At the EAM (force field) level, L10 PtCo shows a unit-cell volume (2 atoms) of 25.76 Å³.
According to DFT-r2SCAN, In2GaZnAu4Eu2 [#21] has a unit-cell volume of 450.7 Å³, a number of atoms in the cell of 20 and a volume per atom of 22.54 Å³.
At the DFT-HSE06 level, CsCl-type RhMn shows a unit-cell volume (2 atoms) of 29.36 Å³.
According to r²SCAN+rVV10, ZnK4As2 [#166] has a unit-cell volume (hexagonal axes, Z = 3) of 747.6 Å³.
At the DFT-r2SCAN level, Ta6Hf2C6N3 [#12] shows a unit-cell volume of 793.6 Å³ and a number of formula units Z of 4.
At the r²SCAN+rVV10 level, TiNBr (titanium nitride bromide) [#29] shows a unit-cell volume (Z = 4) of 274.3 Å³.
At the DFT-PBE level, CuAu-ordered GaAs0.5P0.5 [#115] shows a unit-cell volume (4 atoms) of 88.95 Å³.
According to DFT-r2SCAN, PtLa2O5 [#14] has a unit-cell volume of 463.4 Å³ and a number of formula units Z of 4.
At the PBE+rVV10L level, B3 aluminum phosphide shows a unit-cell volume (8 atoms) of 165.7 Å³ and a volume per atom of 20.72 Å³.
At the DFT-r2SCAN level, Rh5La7 [#12] shows a unit-cell volume (Z = 2) of 664.3 Å³ and a volume per atom of 27.68 Å³.
According to DFT-HSE06, In2Ga2AlSb5 [C2221] has a unit-cell volume of 1254 Å³ and a number of formula units Z of 4.
At the rigid-ion Morse (force field) level, TiSi2O6 [#5] shows a unit-cell volume (Z = 2) of 258.4 Å³.
According to PET-OMat-S (machine-learned potential), AuWHf2 [#123] has a unit-cell volume of 76.31 Å³ and a number of formula units Z of 1.
At the DFT-r2SCAN level, KTaO3 [Pm-3m] shows a unit-cell volume of 63.81 Å³, a number of atoms in the cell of 5 and a volume per atom of 12.76 Å³.
According to DFT-PBE, Ga5Cr2Nb4 [#72] has a unit-cell volume (Z = 4) of 689.0 Å³.
According to r²SCAN+rVV10, SnCaSr2Se4 [#65] has a unit-cell volume of 458.4 Å³ and a number of formula units Z of 2.